First-principles data

Calculations on CsCl-type FeSi (under biaxial strain of +2% in the (111) plane) with r²SCAN yield a wavenumber of the lowest-lying optical phonon at the Brillouin zone centre (negative if imaginary) of 289.3 cm-1.
With r²SCAN, we obtain for CuSr [#166] (-1% [0001] uniaxial strain) a wavenumber of the lowest-lying optical phonon at the Brillouin zone centre (negative if imaginary) of 69.34 cm-1.
With HSE03, we obtain for hexagonal CoMnGe [#194] a wavenumber of the lowest-lying optical phonon at the Brillouin zone centre (negative if imaginary) of 24.35 cm-1.
With PBEsol, we obtain for Mn3CdN [Pm-3m] (on the lattice of Mn3ZnN) a wavenumber of the lowest-lying optical phonon at the Brillouin zone centre (negative if imaginary) of 124.1 cm-1.
With PBEsol, we obtain for Y2AsTe [#166] a wavenumber of the lowest-lying optical phonon at the Brillouin zone centre (negative if imaginary) of 124.0 cm-1.
With HISS, we obtain for IrTiP [#216] (at 2 GPa) a wavenumber of the lowest-lying optical phonon at the Brillouin zone centre (negative if imaginary) of 279.5 cm-1.
Calculations on Ga2InAl2As5 [#8] (+2.4% biaxial (010) strain at constant perpendicular cell length) with r²SCAN yield a wavenumber of the lowest-lying optical phonon at the Brillouin zone centre (negative if imaginary) of 58.39 cm-1.
With LDA, we obtain for blue gold (In2Au) (under biaxial strain of +1% in the (110) plane) a wavenumber of the lowest-lying optical phonon at the Brillouin zone centre (negative if imaginary) of 120.3 cm-1.
Calculations on NaLi2LaP2 [P-3m1] with PET-OMAD-S (machine-learned potential) yield a wavenumber of the lowest-lying optical phonon at the Brillouin zone centre (negative if imaginary) of 117.2 cm-1.
Calculations on Cu4TiSc3 [#123] with PBEsol yield a wavenumber of the lowest-lying optical phonon at the Brillouin zone centre (negative if imaginary) of 72.79 cm-1.
Calculations on Ag2SrSeTe [#156] with PBEsol yield a wavenumber of the lowest-lying optical phonon at the Brillouin zone centre (negative if imaginary) of 39.56 cm-1.
Calculations on Al4AuCaGe2 [#166] with PBEsol yield a wavenumber of the lowest-lying optical phonon at the Brillouin zone centre (negative if imaginary) of 64.64 cm-1.